Calculated properties

According to r2SCAN, TaNpLa2N6 (space group P2_1/c) has an average Bader charge of La of 1.98 e, an average Bader charge of Np of 2.42 e, an average Bader charge of Ta of 2.63 e and an average Bader charge of N of -1.50 e.

According to r2SCAN, VWP2 (space group Pmc21) has an average Bader charge of V of 1.17 e, an average Bader charge of W of 0.87 e and an average Bader charge of P of -1.02 e.

At the r²SCAN+rVV10 level, Bi2RhCa2 (space group C2/m) shows an average Bader charge of Ca of 1.37 e, an average Bader charge of Rh of -1.10 e and an average Bader charge of Bi of -0.82 e.

According to r2SCAN, In5Te (space group Cm) has an average Bader charge of In of 0.14 e and an average Bader charge of Te of -0.72 e.

At the r²SCAN+rVV10 level, Sr3Ba2As3 (space group P6_3/mcm) shows an average Bader charge of Ba of 1.23 e, an average Bader charge of Sr of 1.29 e and an average Bader charge of As of -2.00 e.

At the r2SCAN level, Ti3PbBa4O12 (space group Im-3m) shows an average Bader charge of Ba of 1.58 e, an average Bader charge of Pb of 2.18 e, an average Bader charge of Ti of 2.32 e and an average Bader charge of O of -1.29 e.

At the r2SCAN level, Ba2SbO2Se2 (space group I4/mmm) shows an average Bader charge of Ba of 1.49 e, an average Bader charge of Sb of 1.85 e, an average Bader charge of O of -1.31 e and an average Bader charge of Se of -1.10 e.

According to r²SCAN+rVV10, CuGaCr4Te8 (space group F-43m) has an average Bader charge of Cu of 0.25 e, an average Bader charge of Ga of 0.69 e, an average Bader charge of Cr of 1.02 e and an average Bader charge of Te of -0.63 e.